HSE06 hybrid DFT gives Ga2 O5 Pb1 [No. 14] a heat of formation of -1.43 eV atom⁻¹.
r2SCAN meta-GGA predicts that Au3 In4 La1 [No. 123] has a heat of formation of -0.55 eV atom⁻¹.